First-principles data

crystal	symmetry	system	theory	remark	formation energy with the Fermi level at midgap [eV]
Sr₂Sb₂O₂Se₃	C2/m	Li substituting for Sr, defect formation energy minimized over growth conditions	r2SCAN with HSE06 band edges	By its imaginary polar vibration the perfect crystal would distort at 0 K, and these numbers are for the undistorted form	-0.16
Sn₂Al₂Ca₂O₉	Pbcn	Sm substituting for Ca, defect formation energy minimized over growth conditions	r2SCAN with HSE06 band edges	further charges may be stable	-0.74
Sr₇ZrB₆O₁₈	R3̄	La substituting for Sr, 3a site, fractional coordinates 0, 0, 0, growth limit where the defect forms most readily	r2SCAN with HSE06 band edges	further charges may be stable	-0.57
Zn₄O₉As₂	P2₁/c	Zn vacancy, 4e (0.29, 0.74, 0.96), under optimal growth conditions for forming this defect	r2SCAN with HSE06 band edges	-	2.88
aragonite CaCO3	Pnma	Y on Ca's site, in the growth that favours it most	r2SCAN with HSE06 band edges	further charges may be stable	0.29
Na₂RbBO₃	Pmmn	Na vacancy, defect formation energy minimized over growth conditions	r2SCAN with HSE06 band edges	further charges may be stable	-0.20
Tl₂GeSe₃	P1̄	N substituting for Se, 2i site, fractional coordinates 0.22, 0.97, 0.49, growth regime where this defect forms most readily	r2SCAN+rVV10 with HSE06 band edges	further charges may be stable	2.31
Lu2WO6	P212121	Zr on Lu's site, site 4a at 0.01 0.1 0.47, in the growth that favours it most	r2SCAN with HSE06 band edges	further charges may be stable	-0.88
GaSe₂	P1	Sb substituting for Se, 1a site, fractional coordinates 0.4, 0.49, 0.43, growth limit where the defect forms most readily	r2SCAN+rVV10 with HSE06 band edges	-	1.16
VZn₂BiO₆	P1̄	vanadium on the Zn site, 2i site, fractional coordinates 0.28, 0.39, 0.67, growth regime where this defect forms most readily	r2SCAN with HSE06 band edges	-	0.05
CaSr₄O₅	I4/m	La substituting for Sr, defect formation energy minimized over growth conditions	r2SCAN with HSE06 band edges	further charges may be stable	-1.64
SrMgB2O5	P21/c	Tb on Sr's site, in the growth that favours it most	r2SCAN with HSE06 band edges	-	-0.02
chalcopyrite SnMgAs₂	I4̄2d	Al substituting for Mg, defect formation energy minimized over growth conditions	r2SCAN+rVV10 with HSE06 band edges	-	0.11
Bi2MgO6	P42/mnm	Bi vacancy, in equilibrium with the phases into which the crystal would decompose	r2SCAN with HSE06 band edges	further charges may be stable	2.75
TeSe₂	R3̄m	native Se interstitial, defect formation energy minimized over growth conditions	r2SCAN+rVV10 with HSE06 band edges	-	0.91
pre-perovskite PbTiO3	I4/m	interstitial O, in the growth that favours it most	r2SCAN with HSE06 band edges	further charges may be stable	1.60
Mg6CdZnO8	P4/mmm	N on O's site, site 2f at 0 0.5 0, in the growth that favours it most	r2SCAN with HSE06 band edges	-	2.90
orthorhombic carnegieite AlNaSiO₄	-	B substituting for Si, 4a site, fractional coordinates 0.22, 0.05, 0.37, growth limit where the defect forms most readily	r2SCAN with HSE06 band edges	further charges may be stable	0.96
hafnium(IV) sulfide	R3̄m	native Hf interstitial, defect formation energy minimized over growth conditions	r2SCAN+rVV10 with HSE06 band edges	further charges may be stable	-3.73
BaMg(CO3)2	R-3	K on Ba's site, in the growth that favours it most	r2SCAN with HSE06 band edges	further charges may be stable	-0.96
rhombohedral silver bismuth diselenide	R3̄m	N substituting for Se, defect formation energy minimized over growth conditions	r2SCAN with HSE06 band edges	-	3.27
Y₇LaO₁₂	C2/c	native Y interstitial, defect formation energy minimized over growth conditions	r2SCAN with HSE06 band edges	further charges may be stable	0.21
SbP₅O₁₄	Pnma	H interstitial, defect formation energy minimized over growth conditions	r2SCAN with HSE06 band edges	-	0.72
TiBa₂S₄	P2₁/m	Al substituting for Ti, defect formation energy minimized over growth conditions	r2SCAN+rVV10 with HSE06 band edges	-	0.12
dysprosium(III) oxide	P3̄m1	Zr substituting for Dy, defect formation energy minimized over growth conditions	r2SCAN with HSE06 band edges	-	-0.66
Al₂Ag₂Te₃S	C2	S vacancy, defect formation energy minimized over growth conditions	r2SCAN+rVV10 with HSE06 band edges	-	1.51
Hf2ON2	P1	F on O's site, site 1a at 0.52 0.99 0.7, in the growth that favours it most	r2SCAN with HSE06 band edges	-	0.07
La₂OSeF₂	R3̄m	H interstitial, defect formation energy minimized over growth conditions	r2SCAN with HSE06 band edges	-	1.17
lanthanum dititanate	P2₁	La vacancy, 2a site, fractional coordinates 0.23, 0.59, 0.4, growth limit where the defect forms most readily	r2SCAN with HSE06 band edges	further charges may be stable	1.71
trigonal yttrium oxide sulfide	-	F substituting for S, defect formation energy minimized over growth conditions	r2SCAN with HSE06 band edges	-	-0.57
In2O(PO4)	P-1	interstitial H, in the growth that favours it most	r2SCAN with HSE06 band edges	further charges may be stable	0.74
Ca4MgSi2N6	Fddd	V on Mg's site, in the growth that favours it most	r2SCAN with HSE06 band edges	-	1.37